DFT results

| formula | space group | functional | absorption of a small sphere in water (400 to 700 nm) [μm²/μm³] | absorption of a small sphere in water (700 to 1350 nm) [μm²/μm³] |
|---|---|---|---|---|
| tetragonal Co8Cu | #139 | r²SCAN | 15 | 3.6 |